First-principles data

YbRu2Ge2 (space group I4/mmm) by r²SCAN → density 9.76 g/cm³
KTlRuO4 (space group P-1) by r²SCAN+rVV10 → electron density of states mass 11 m_e, effective density of conduction states at 300 K 9.6e+20 per cm³, distance to the next conduction band of its spin 0.11 eV, hole mass 9.8 m_e, hole density of states mass 14 m_e, effective density of valence states at 300 K 1.4e+21 per cm³
amorphous indium magnesium oxide (Mg/(In+Mg) = 0.21) by r²SCAN+rVV10 (remark: a learned potential made the glass; this method failed its lab check; its conductivities tend to be low) → Allen-Feldman thermal conductivity (600 K) 0.915 W/(m K)
Li8Fe4O11 (space group P1) by HSE06 → sizes of the largest moments within atomic spheres (Fe) 3.97 μB, sizes of the largest moments within atomic spheres (O) 0.36 μB
VRe4B3 (space group I4/mcm) by GGA-PBEsol → formation energy -0.31 eV/atom
RbGaS2 (space group C2/c) by r²SCAN+rVV10 → rms displacement along one axis at 0 K (Rb) 0.054 Å, rms displacement along one axis at 0 K (Ga) 0.044 Å, rms displacement along one axis at 0 K (S) 0.056 Å
WFe4Al (space group F-43m) by r²SCAN → colour CIELAB (L*) 81, colour CIELAB (a*) 0.00, colour CIELAB (b*) -2, colour CIELAB (C*) 2
Ag2Au2Ga3 (space group C2/m) by r²SCAN → permittivity at 633 nm (ε1) -13, permittivity at 633 nm (ε2) 23
ScSbS3 (space group Pnma) by r²SCAN+rVV10 → lowest optical vibration at Γ 40 cm⁻¹, highest vibration at Γ, with the longitudinal shift 375 cm⁻¹, mean frequency of the polar vibrations 72 cm⁻¹
Pd5Mg (space group Cmmm) by GGA-PBEsol → lowest optical phonon at the zone centre (negative if imaginary) 125.5 cm⁻¹
FrEuMnSe3 (space group Cmcm) by HSE06 → computed band gap 0.09 eV
Ba3In2Te2S4 (space group Imm2) by r²SCAN → formation energy -1.61 eV/atom